Calculated properties

[r2SCAN+rVV10] amorphous La59Si30Al11 oxide (remark: a learned potential made the glass): optical relative permittivity ε_opt = 3.49, relative permittivity ε_r (static) = 16.2
[PET-OMat-S (machine-learned potential)] Zn2Au3Nb (P4/mmm, #123): mean atomic volume = 17 Å³ per atom
[r2SCAN] NaLiNb2Se4 (P-3m1): min. optical phonon freq. at Γ (imag. as negative) = 44.17 1/cm
[r2SCAN] AuRh4Y5 (P4/mmm, #123): reflectivity for light of wavelength 450 nm = 35 %, reflectivity for light of wavelength 550 nm = 39 %, reflectivity for light of wavelength 633 nm = 60 %, reflectivity for light of wavelength 650 nm = 62 %
[r2SCAN+rVV10 with HSE06 band edges] cubic CdS(110)/hexagonal BN(0001) heterointerface: band offset VBM(CdS) − VBM(BN) = 0.24 eV, band offset CBM(CdS) − CBM(BN) = -3.17 eV
[r2SCAN+rVV10] C9H9BN6O3 (P6_3/m, #176): V_zz(B) = 2.49 ×10²¹ V/m², EFG asymmetry parameter η at the B site = 0.00, magnitude of e²qQ/h at the B site = 2.44 MHz, highest NQR transition frequency for B = 1.22 MHz, V_zz(O) = 9.90 ×10²¹ V/m², EFG asymmetry parameter η at the O site = 0.31
[PBEsol+DMFT] Al4Ni2Mn (R-3m, #166), using the MnPt2Al4 cell parameters: largest lasting magnetic moment of any d shell in the paramagnetic regime = 2.426 μB, max. d-shell μ_inst = 2.868 μB
[r2SCAN+U] MnFe3Cr2P6O24 (P1, #1): effective mass of holes in a direction inclined at 4° to [1−1−1] = 7.0 m0, effective mass of holes in a direction inclined at 14° to [11−1] = 33 m0